Calculated properties

At the HSE06 level, B vacancy in Sr3BN3 (P4/mmm) shows a transition level ε(+1/0) measured from the VBM of 0.90 eV, a donor ionization energy (+1/0) of 0.43 eV and a transition level ε(-2/-3) measured from the VBM of 1.25 eV.
At the r2SCAN level, MoCr2Si6 (C222) shows a ΔE(VB1–VB2) of 0.69 eV.
At the r2SCAN+SOC level, free holes in triclinic C₆H₁₂CaO₁₄P₂ (P1̄, No. 2) (remark: The holes are so heavy that they may hop rather than move in bands, which the calculation assumes) shows a S (600 K, doping 1e+18 cm⁻³) of 809 μV/K, a S (600 K, doping 1e+19 cm⁻³) of 610 μV/K, a S (600 K, doping 1e+20 cm⁻³) of 412 μV/K and a S (600 K, doping 1e+21 cm⁻³) of 208 μV/K.
According to r2SCAN+DMFT at 600 K with a fixed double counting, cubic Ta₇MnC₈ (Fm3̄m, No. 225) (double counting: fixed, bands: r2scan, kelvin: 600) has a magnetic-ion contribution to the states at the poorer edge of the DMFT gap (0 if there is no gap or a wide band sets it) of 0.00 %.
At the LDA level, monoclinic ZrTiTe₄ (C2/m, No. 12) shows a mean density of states in a window of roughly ±0.4 eV centred on EF of 0.458 states/eV per atom.
At the HSE06 level, K on Mo's site in 2H-MoS2 (P63/mmc) shows a ZPL energy for electron capture by the -1 charge state of 0.75 eV, a relaxation energy for electron capture in charge state -1 of 0.19 eV, a mean phonon energy of the q → q − 1 electron-capture transition with q = -1 of 22 meV, a lower-bound Huang-Rhys factor for capture of an electron by the defect with charge -1 of 8.9, a classical NMP barrier (e⁻ capture, initial charge state -1) of 0.41 eV and a free-to-bound emission peak (radiative electron capture, initial q = -1) of 0.56 eV.
According to r2SCAN, the (001) surface of WMo6 (I4/mmm) (11.0 Å film) has an electron work function of 3.79 eV.
At the PBEsol level, orthorhombic Ag₃Al (Cmmm, No. 65) (keeping the Zn₃Al lattice) shows a lowest q = 0 optical phonon frequency ν_opt (minus sign if imaginary) of 53.63 cm-1, a λep of 0.246 and a mean free path of electrons at room temperature of 21.42 nm.
At the r2SCAN with HSE06 band edges level, Al on Sn's site in KSnO(PO4) (Pna21) (site 4a at 0.25 0.75 0.8, in the growth that favours it most) shows a defect formation energy ΔHD,q (q = -1, EF = EV) of 3.31 eV.
At the r2SCAN level, Fe2PdAg (P4/nmm) (remark: the magnetic order is undecided) shows a magnetic moment of 0.00 Bohr magnetons per atom.
According to r2SCAN+U, monoclinic SrCrF₅ (C2/c, No. 15) has a Cr 3d PDOS per atom integrated over occupied states of 3.8, a Cr 3d-band center vs. VBM (occupied states) of -2.18 eV, a F 2p PDOS per atom integrated over occupied states of 5.7 and a F 2p-band center vs. VBM (occupied states) of -3.54 eV.
At the r2SCAN level, C on Al's site next to a vacancy of O in alpha-Al2O3 (R-3c) (remark: C_Al–v_O(-1) can rearrange into a lower defect; C_Al–v_O can rearrange into a lower defect) shows a transition level ε(+1/-1) measured from the VBM of 3.66 eV.